Calculations on a barium monovacancy in RbBaScSi₃O₉ [P2₁/c, monoclinic] with r2SCAN with HSE06 band edges (remark: further charges may be stable) yield a zero phonon line (electron capture at charge -1) of 4.46 eV, a relaxation energy (electron capture at charge -1) of 1.37 eV, a mean phonon energy (electron capture at charge -1) of 77 meV, a lower bound on the Huang Rhys factor (electron capture at charge -1) of 17.8, a classical barrier to nonradiative capture (electron capture at charge -1) of 1.74 eV and an emission peak if radiative (electron capture at charge -1) of 3.09 eV.
With r2SCAN+rVV10, we obtain for a tetragonal Cu₂ZnSiTe₄(001)/cubic PbTiO₃(100) stack a work of separation of 0.590 J/m², a shortest distance across of 1.95 Å and an interface dipole of 0.520 eV.
With r²SCAN, we obtain for Y2ZnIn [P4/mmm] a nearest neighbours (Y–Zn) of 3.09 Å and a nearest neighbours (Y–In) of 3.25 Å.
Calculations on chalcopyrite BeSiAs₂ [I4̄2d, tetragonal] (bands: hse06, direction: fastest, kelvin: 300, field: 100, length: 50, screening: 0.0192) with ensemble Monte Carlo (on r2SCAN's valleys corrected by HSE06, with an input set by hand) (remark: with an input chosen by hand) yield a maximum drift velocity of electrons of 1.22 10⁷ cm/s, a field at which electrons reach 90% of their maximum velocity of 62 kV/cm, a fall of the electrons' velocity between the field of its maximum and twice that field of 8 %, a drift velocity of electrons at 100 kV/cm of 1.21 10⁷ cm/s, a mean energy of electrons at 100 kV/cm of 0.134 eV and a mean velocity of electrons over their first 50 nm at 100 kV/cm of 1.26 10⁷ cm/s.
Calculations on Pt₃Pd₅ [R3̄m, rhombohedral] with PET-OMAD-S (machine-learned potential) yield a volume of 14.7 Å³/atom.
With r2SCAN+U, we obtain for NdFe3(BO3)4 [R32] (at 300 K) a frequency below which heat is carried (50%) of 82 cm-1 and a frequency below which heat is carried (90%) of 225 cm-1.
With r²SCAN, we obtain for Cu₂HgS [I4̄2d, tetragonal] an electrons per atom (filled shells, Cu 3d) of 9.7, a band centre from the valence band top (filled shells, Cu 3d) of -2.27 eV, an electrons per atom (filled shells, Hg 5d) of 10, a band centre from the valence band top (filled shells, Hg 5d) of -6.58 eV, an electrons per atom (filled shells, S 3p) of 5.0 and a band centre from the valence band top (filled shells, S 3p) of -4.24 eV.
Calculations on HoPdSn [P6̄2m, hexagonal] with r²SCAN yield a wavelength (dip in reflectance) of 470 nm and a reflectance (dip in reflectance) of 41 %.